ordered InSe0.75S0.25 in Pmn21 by r2SCAN+rVV10 -> principal EFG component Vzz at the S site -9.12 ×10²¹ V/m², electric field gradient asymmetry η at the sulfur nucleus 0.61, magnitude of e²qQ/h at the S site 15.3 MHz, highest ν_NQR(S) 8.11 MHz
Mn2Te2Y5 in Cmcm by r2SCAN+rVV10 -> smallest manganese–manganese separation d_min 2.44 Å, nearest-neighbour Y–Mn distance 3.01 Å, nearest-neighbour Y–Te distance 3.16 Å
ordered Y2Sn0.5Ge0.5Te in I-4m2 by r2SCAN+rVV10 -> volume-normalized absorption cross section of a small nanosphere in water (400–700 nm) 15 μm²/μm³, volume-normalized absorption cross section of a small nanosphere in water (700–1350 nm) 6.1 μm²/μm³
NiRhZn2 in Fm-3m by PBEsol -> calculated bandgap energy 0.00 eV
NH4CuPO4·H2O in P21/c by r2SCAN+rVV10 -> energy above hull (E_hull) 0.0 meV per atom, crystal binding energy relative to isolated atoms 4.15 eV/atom, mass density 2.76 g/cm3
B2MoNb2 in P4/mbm by r2SCAN -> reflectance at 450 nm 53 %, reflectance at 550 nm 52 %, reflectance at 633 nm 53 %, reflectance at 650 nm 54 %
Fe4ScV in F-43m, W_Sc center, substitution level 1/4 by MACE-MPA-0 (machine-learned potential) -> substitution energy 1.34 eV
RuRh2Zn in I-4m2 by LDA -> formation energy per atom -0.03 eV/atom
InO8P2Sc in I-4m2 by r2SCAN -> stiffness coefficient c11 279 GPa, stiffness coefficient c12 44.6 GPa, stiffness coefficient c13 128 GPa, stiffness coefficient c33 416 GPa, stiffness coefficient c44 87.6 GPa, stiffness coefficient c66 31.2 GPa
Rb2CeCu3F12 in R-3m by r2SCAN+U -> net spin moment 0.06 μ_B/atom
Ba2Be2HfO6 in R-3m by r2SCAN -> formation energy per atom -3.23 eV/atom
AsBiCa4N in Cmcm by r2SCAN+rVV10 -> density of states at the Fermi level 0.43 per eV per atom